PET-MAD-S 1.6 (machine-learned potential) run on MgHgS2 [R3m] finished: volume of the unit cell (hexagonal axes, 12 atoms) = 292.7 Å³, volume per atom = 24.39 Å³
r2SCAN+rVV10 run on rosiaite (PbSb2O6) finished: volume of the unit cell = 130.7 Å³, number of formula units Z = 1
r2SCAN meta-GGA run on monoclinic Zr3Sc2C3O3 [No. 11] finished: volume of the unit cell = 270.4 Å³, number of atoms in the cell = 22
r2SCAN meta-GGA run on triclinic Ga2GeO5 [No. 2] finished: volume of the unit cell (32 atoms) = 337.6 Å³